Calculated properties

Boltzmann equation in PET-MAD, on a structure that the potential relaxed and DFT didn't, with Na's mass set to 39.1 gives NaGaSnO4 in Pmmn (temperature: 300, mass of: Na, mass: 39.1) an average lattice thermal conductivity at 300 K from the Boltzmann transport equation (machine-learned potential, mass of one element changed) of 4.11 W m-1 K-1, a phonon thermal conductivity κph in the best heat-conducting direction at 300 K with the mass of one atomic species altered (Boltzmann transport, machine learning interatomic potential) of 5.98 W m-1 K-1, a phonon thermal conductivity κph in the lowest-κ direction at 300 K, from the Boltzmann equation with an ML potential and a modified mass for one element of 1.40 W m-1 K-1, a ratio of κph along the most conductive direction to that along the least conductive at 300 K with one element assigned a different mass (Boltzmann transport, ML force field) of 4.29, an average κL at 300 K without isotope scattering (MLIP, BTE, one element's mass altered) of 4.14 W m-1 K-1 and an average phonon linewidth-to-frequency ratio at 300 K from the Boltzmann transport equation using a machine-learned potential with the mass of one element altered of 2.9 %.